Simulation summary

Q: What does PBEsol+DMFT give for Cr3FeCo4 (I4/mmm) (-1.5% biaxial strain in the (001) plane)?
A: The electronic heat capacity coefficient γ is 32.728 mJ/(mol K²).

Q: What does DFT (r2SCAN) give for BiCoSe (Pmn21)?
A: The energy above hull is 98 meV/atom, the cohesive energy is 3.32 eV/atom, the states at Fermi level is 0.18 per eV per atom, the unenhanced Sommerfeld coefficient is 1.26 mJ/(mol K²), the density is 9.61 g/cm³ and the formation energy with spin-orbit coupling is -0.113 eV/atom.